Calculated properties

Crystal, Space group, System, Theory, Remark, Result
Sr(NO₃)₂, "Pa3̄, No. 205", Cuᵢ, r2SCAN with HSE06 band edges, further charges may be stable, zero-phonon energy for hole capture at a centre of charge 0 4.26 eV; Franck–Condon relaxation energy on hole trapping by the 0 charge state 0.86 eV; average phonon energy for hole capture in charge state 0 87 meV; lower-bound estimate of the Huang–Rhys parameter S for hole trapping in charge state 0 9.9; classical barrier for nonradiative hole capture in charge state 0 3.35 eV; luminescence band maximum for radiative capture of a hole by the defect with charge 0 3.40 eV
Co₂SbTe, "P6̄m2, No. 187", -, r2SCAN + SOC, -, spin contribution to the magnetization 0.43 T
"glassy silicon aluminum oxynitride (Al/(Si+Al) = 0.28, N/(N+O) = 0.51)", -, -, r2SCAN+rVV10, a learned potential made the glass; this method failed its lab check; its conductivities tend to be low, thermal conductivity at 300 K from Allen-Feldman theory 1.26 W m-1 K-1; heat diffusivity at 300 K 0.606 mm²/s
Cs2Ag2Ni(SCN)6·2H2O, P21/c, -, r2SCAN+rVV10, -, 2p orbital population per C atom (occupied states) 2.1; centre of gravity of the occupied C 2p states with respect to the top of the valence band -4.58 eV; 2p orbital population per O atom (occupied states) 5.0; centre of gravity of the occupied O 2p states with respect to the top of the valence band -5.45 eV; 2p orbital population per N atom (occupied states) 3.7; centre of gravity of the occupied N 2p states with respect to the top of the valence band -3.98 eV
Li₂CdZnSb₂, "R3m, No. 160", -, HSE06, -, calculated min. direct gap 1.079 eV; directional harmonic mean hole mass ⟨1/mh*⟩⁻¹ 0.144 m0
MgCr2O4, Fd-3m, -, r2SCAN+U, -, CBM effective mass 1.30 m0
MgV₂O₆, "C2/m, No. 12", "+1.6% biaxial strain in the (001) plane, other dimensions held", DD-r2SCANH, doubtful: this method may have relaxed the cell to another structure than the given one, calculated min. direct gap 5.457 eV
amorphous Hf₀.₂Si₀.₈O₂ on top of SiGe, -, -, dielectric-dependent PBE0, a learned potential made the glass; this method failed its lab check, "calculated Eg,ins 8.956 eV"
C10H6Br2Cl2CuF2N2, P21/c, -, r2SCAN+rVV10 shifted to the HSE06 gap, -, refractive index in the long-wavelength limit 1.81; ε∞ 3.26; n at 589 nm 1.85; Δn (long-wavelength limit) 0.257; Δn(589 nm) 0.270; reciprocal dispersive power 24
Ga₄AlAs₃N₂, "C2, No. 5", at 4 GPa, HSE06, -, maximum first-shell Ga–neighbour separation r_max 2.002 Å; change in cell volume -3.418 %
glassy La₀.₄₇Al₀.₂₈Hf₀.₂₅O₁.₆₃, -, -, r2SCAN+rVV10, a learned potential made the glass, amorphous limit of thermal conductivity (Cahill–Pohl) at 300 K 0.82 W m-1 K-1; Cahill-Pohl lower limit to the thermal conductivity at high T 0.90 W m-1 K-1; speed of sound (longitudinal) 4.73 km/s; transverse sound speed cT 2.44 km/s
TaPt₉In₂, "P4/mmm, No. 123", -, r2SCAN, -, D(EF) 0.38 per eV per atom
RbNa2AcBr6, R3, -, r2SCAN+rVV10, -, ΔEf -2.02 eV per atom
Mg₂Sn (110) grown on AgInSe₂ (101), -, -, r2SCAN+rVV10, -, work of separation 0.99 J/m^2; minimum atom–atom distance between film and substrate 2.59 Å; potential step due to the interface dipole -0.64 eV
A15-type V₃Ge, -, -, r2SCAN + SOC, -, μ_orb of V (spins ∥ a) -0.003 Bohr magnetons
Cs3WCl8, Cmc21, -, r2SCAN+U+rVV10, -, convex hull distance ΔE_hull 68 meV atom⁻¹; ρ_calc 3.72 g cm⁻³